Calculated properties

Within EAM (force field), fcc Au is found to have a unit cell volume (4 atoms) of 67.42 Å³ and a volume per atom of 16.86 Å³.
RbPbH2 in C2 was studied in PBEsol, where its unit cell volume equals 461.2 Å³, its number of formula units Z equals 4 and its volume per atom equals 28.82 Å³.
Within LDA, SnPbO2 in P4/nmm is found to have a unit cell volume of 142.5 Å³, a number of atoms in the cell of 8 and a volume per atom of 17.81 Å³.
Within r2SCAN, Re₂RuOs in P-6m2 is found to have a unit cell volume of 56.80 Å³, a number of formula units Z of 1 and a volume per atom of 14.20 Å³.
Within PBE, Ir2P in Fm-3m is found to have a unit cell volume (Z = 4) of 174.6 Å³.
Within PBE, AgAuF₆ in P4₂/mcm is found to have a unit cell volume of 230.1 Å³ and a number of atoms in the cell of 16.
Within r2SCAN, NaIrF₆ in R-3m is found to have a unit cell volume (hexagonal axes) of 317.3 Å³, a number of formula units Z of 3 and a volume per atom of 13.22 Å³.
Within r2SCAN, ordered In₀.₇₅Al₀.₂₅Sb in Fmm2 is found to have a unit cell volume of 1077 Å³ and a number of atoms in the cell of 32.
Within r2SCAN, OsSi₂P₄ in Cc is found to have a unit cell volume of 457.8 Å³ and a number of formula units Z of 4.
Within r²SCAN+U, Rb₁₃Fe₁₇O₃₂ in P1 is found to have a unit cell volume of 1066 Å³ and a number of atoms in the cell of 62.
Within r2SCAN, AlIn₂N₃ in Cmc2₁ is found to have a unit cell volume (Z = 4) of 326.2 Å³.
Within PET-OMat-S (machine-learned potential), CaLi₂Zn₂ in I4/mmm is found to have a unit cell volume of 207.3 Å³ and a number of formula units Z of 2.
Within HSE06, Zr₃WN₆ in Cmc2₁ is found to have a unit cell volume (40 atoms) of 494.8 Å³.
Sc₂Ta₂Al₃ in P6/mmm was studied in PBEsol, where its unit cell volume equals 124.7 Å³, its number of atoms in the cell equals 7 and its volume per atom equals 17.82 Å³.
InAlN2 in Pmn21 was studied in PET-MAD-S 1.6 (machine-learned potential), where its unit cell volume (8 atoms) equals 101.8 Å³.
Within r²SCAN+rVV10, Zn₄S₃Cl₂ in Pmn2₁ is found to have a unit cell volume (18 atoms) of 375.1 Å³.